formula  space group  functional  remark  b [Å]
bismuth tantalate  C2  DFT-HSE06  doubtful: two programs disagree under PBEsol  5.529